Computed values

1. TeS2 (P2_12_12_1, orthorhombic), (010)-oriented surface: r²SCAN+D4 γ_surf 0.15 J m-2
2. Zn4Ba3Ge4 (Immm, orthorhombic), (010)-oriented surface, Zn4Ba3Ge4-terminated, with Zn4Ba3Ge4 beneath: r²SCAN γ_surf 0.84 J m-2
3. Zn3Pd4Y2 (Cmce, orthorhombic), (011)-oriented surface: r²SCAN γ_surf 1.37 J m-2
4. La2GeSi (P21/m), (10-2) surface: r²SCAN γ_surf 0.88 J m-2
5. RhSrP (P2_13, cubic), (201)-oriented surface: r²SCAN γ_surf 1.15 J m-2
6. BeHg3S4 (I-42m, tetragonal), (001)-oriented surface: r²SCAN γ_surf 0.29 J m-2
7. L12 Ni3Si, (110)-oriented surface, spin-paired calculation: r²SCAN γ_surf 2.55 J m-2
8. LiSbF6 (R-3, rhombohedral), (02-21)-oriented surface: r²SCAN γ_surf 0.26 J m-2
9. CoLuB4 (Pbam, orthorhombic), (211)-oriented surface, spin-paired calculation: r²SCAN γ_surf 2.29 J m-2
10. BiO2 (C2/c), (111) surface: r²SCAN+rVV10 (remark: may be polar) γ_surf 1.11 J m-2
11. A15 Ti3Hg (Pm-3n), (100) surface: r²SCAN γ_surf 1.92 J m-2
12. IrZr4Si4 (C2/m, monoclinic), (114)-oriented surface: r²SCAN γ_surf 1.81 J m-2
13. C15 Pt2Nd, (100)-oriented surface, terminated by half a layer of Nd, with 2 Pt beneath: r²SCAN γ_surf 1.45 J m-2
14. delta′-SrSiO3 (P2_1/c, monoclinic), (10-2)-oriented surface: r²SCAN γ_surf 0.88 J m-2
15. In2NiGd (Cmcm, orthorhombic), (100)-oriented surface, In2NiGd-terminated, with In2NiGd beneath: r²SCAN γ_surf 1.28 J m-2
16. Co4Fe3Ge2 (P-3m1, trigonal), (11-20)-oriented surface: r²SCAN γ_surf 1.98 J m-2
17. ZnMg3S4 (Pmn2_1, orthorhombic), (230)-oriented surface: r²SCAN γ_surf 0.59 J m-2
18. LiF2H (R-3m, rhombohedral), (10-10)-oriented surface, 4.3 Å thick film: PET-MAD-S 1.6 (machine-learned potential) γ_surf 0.67 J m-2
19. La3GeS2 (P-3m1), (11-20) surface, 6.4 Å film: r²SCAN γ_surf 1.14 J m-2
20. SnIn8 (I4/mmm, tetragonal), (301)-oriented surface: r²SCAN γ_surf 0.35 J m-2
21. Al3Ag (P4/nmm, tetragonal), (110)-oriented surface, 10.2 Å thick film: optB86b-vdW (remark: doubtful: it includes the strain energy of another functional's geometry) γ_surf 1.11 J m-2
22. Zn5SeS4 (I-4m2), (100) surface: r²SCAN γ_surf 0.51 J m-2
23. TiPoO4 (C2/c, monoclinic), (110)-oriented surface: r²SCAN γ_surf 0.73 J m-2
24. Al4Zn3Ba4Si16 (P-43n, cubic), (110)-oriented surface: r²SCAN γ_surf 0.78 J m-2
25. Zn3Ni2Si (Fd-3m, cubic), (111)-oriented surface, spin-paired calculation: r²SCAN γ_surf 1.64 J m-2
26. HgAsP (Pna2_1, orthorhombic), (110)-oriented surface: r²SCAN γ_surf 0.28 J m-2
27. KBa3O2 (Pmmn), (001) surface: r²SCAN γ_surf 0.12 J m-2
28. MoLi5O5 (C2/m, monoclinic), (001)-oriented surface: r²SCAN (remark: may be polar) γ_surf 1.18 J m-2
29. Ag8Zn3NiSc4F28 (P-1), (101) surface: r²SCAN γ_surf 0.51 J m-2
30. RuTa8 (I4/mmm, tetragonal), (110)-oriented surface, 13.8 Å thick film: r²SCAN+SOC γ_surf 2.77 J m-2
31. CdDyCsTe3 (Cmcm, orthorhombic), (041)-oriented surface: r²SCAN+rVV10 γ_surf 0.40 J m-2
32. Zr13Mg4O30 (P1, triclinic), (-212)-oriented surface: r²SCAN γ_surf 1.03 J m-2